Simulation summary

C$_{2}$CsCu [P4/mmm] was studied in DFT-LDA, where its unit cell volume (4 atoms) equals 102.8 Å³ and its volume per atom equals 25.69 Å³.
Within DFT (r2SCAN), B$_{2}$MnTa$_{2}$ [P4/mbm] is found to have a unit cell volume of 112.0 Å³ and a number of formula units Z of 2.
Within MACE-MPA-0 (machine-learned potential), Ti5Al11 [P4mm] is found to have a unit cell volume of 251.1 Å³ and a number of formula units Z of 1.
Within hybrid DFT (HSE06), BiBrCa$_{4}$ClP [P2/m] is found to have a unit cell volume (8 atoms) of 238.7 Å³.
Within optPBE-vdW, C6H21GaN3P [Cc] is found to have a unit cell volume of 1188 Å³, a number of atoms in the cell of 128 and a volume per atom of 9.278 Å³.
Al$_{8}$Mo$_{11}$N$_{24}$Re [C2] was studied in DFT (r2SCAN), where its unit cell volume equals 849.2 Å³ and its number of formula units Z equals 2.
CoIrRu [Pmm2] was studied in DFT (PBEsol), where its unit cell volume equals 75.52 Å³, its number of atoms in the cell equals 6 and its volume per atom equals 12.59 Å³.
Within DFT (r2SCAN), Pt$_{5}$Zn$_{3}$ [Cmmm] is found to have a unit cell volume of 233.2 Å³ and a number of formula units Z of 2.